Calculated properties

compound & space group & system & method & remark & result \\
\hline
CoNi₂Zn₃ & Cmmm, orthorhombic & - & r²SCAN & - & density of states at the Fermi level 0.32 per eV per atom \\
C₈H₁₂Cl₄FeN₆ & P-1, triclinic & - & r2SCAN+rVV10 & - & zz component of the Fe electric-field-gradient tensor in its principal axis system 15.2 ×10²¹ V/m²; electric field gradient asymmetry η at the iron nucleus 0.40 \\
RuCo₂CuAl₄ & R-3m, rhombohedral & - & GGA-PBEsol & - & reflectance at 589 nm 49.02 %; real refractive index (589 nm) 2.182; imaginary part of the refractive index at 589 nm 2.645; real refractive index (193 nm) 1.900; imaginary part of the refractive index at 193 nm 2.312 \\
CaUNbO6 & P-31c & - & HSE & - & calculated energy gap 3.36 eV \\
InAs(111)A on an Ag₂BaS₂(0001) substrate & - & - & r2SCAN+rVV10 with HSE06 band edges & - & barrier height for holes going from InAs to Ag₂BaS₂ 0.90 eV; barrier height for electrons going from Ag₂BaS₂ to InAs -0.79 eV \\
RbNa₃Ga₄Se₆ & C2/m, monoclinic & - & r2SCAN+rVV10 & - & density of states effective mass for electrons 0.24 m_e; N_c at 300 K 2.9e+18 cm⁻³; energy difference between the first and second conduction bands 1.36 eV; hole effective mass 0.74 m_e; hole DOS effective mass 1.5 m_e; N_v at 300 K 4.5e+19 cm⁻³ \\
HfSnS₃Te & P3m1, trigonal & - & r2SCAN+D3(BJ) & - & lowest Γ-point phonon frequency excluding acoustic modes (imaginary reported as negative) 17.88 cm-1 \\
K₃AgGe₄ & Pmmn, orthorhombic & - & r²SCAN & - & formation enthalpy -0.24 eV/atom \\
PtC₄O₂N₂H₁₀Cl₂ & P-1, triclinic & - & r2SCAN+rVV10 shifted to the HSE06 gap & - & long-wavelength index of refraction 1.79; optical permittivity ε_opt 3.22; real refractive index (589 nm) 1.83; Δn(λ → ∞) 0.190; birefringence at 589 nm 0.214; Abbe number V_d 31 \\
Tl5TaS4Cl2 & Amm2 & - & r2SCAN+rVV10 & - & effective mass of electrons 0.89 m_e \\
La₃Ni₂Ge₃ & Cmcm, orthorhombic & - & r²SCAN & - & 5d-projected local density of states at the Fermi level per eV per lanthanum atom 0.34; 4f-projected local density of states at the Fermi level per eV per lanthanum atom 0.060; 3d-projected local density of states at the Fermi level per eV per nickel atom 0.50; 4s-projected local density of states at the Fermi level per eV per germanium atom 0.010; 4p-projected local density of states at the Fermi level per eV per germanium atom 0.40 \\
α-BaZrF₆ & - & - & HSE & - & optical permittivity ε_opt 2.40; refractive index 1.55; optical birefringence 0.024; normal-incidence reflectivity from ε_∞ 0.046; α_el 8.62 Å³ per formula unit \\
Cs₄KCd₃F₁₂ & Im-3m, cubic & - & r²SCAN & - & n(Cs 5p) per atom summed over filled states 6.0; E_F-referenced center of mass of the occupied Cs 5p partial DOS -5.11 eV; n(K 3p) per atom summed over filled states 6.0; E_F-referenced center of mass of the occupied K 3p partial DOS -9.76 eV; n(Cd 4d) per atom summed over filled states 9.9; E_F-referenced center of mass of the occupied Cd 4d partial DOS -5.43 eV \\
rhombohedral SmOF & - & temperature: 300 K & r²SCAN & - & lattice thermal conductivity κ_L of an individual 100 nm crystallite along the a axis 5.8 W/m·K; intragrain lattice thermal conductivity along b for a grain size of 100 nm 5.8 W/m·K; c-axis lattice thermal conductivity of a single 100 nm grain 3.6 W/m·K \\
monoclinic HfO₂ & - & P diffusing interstitially, charge state +5 & HSE & this method missed its lab check & migration energy barrier E_m within the (1 0 0) plane 2.44 eV \\
MoZr3Nb2N6 & P-6m2 & on the lattice of HfZr3Nb2N6 & r²SCAN & - & mean density of states in a window of roughly ±0.4 eV centred on E_F 0.476 states/eV per atom \\